Calculated properties

| Compound | Symmetry | measured | Method | ρ [g/cc] | Average nearest-neighbour interatomic distance [angstrom] | a-axis length [angstrom] | c lattice constant [angstrom] | Mean P-site bond distance (CN = 4) [angstrom] |
|---|---|---|---|---|---|---|---|---|
| AlP | P42/mnm | AlP (cubic, F-43m): density 2.4 g/cm³ (300 K) | r²SCAN | 2.246 | 2.352 | 6.635 | 3.893 | 2.369 |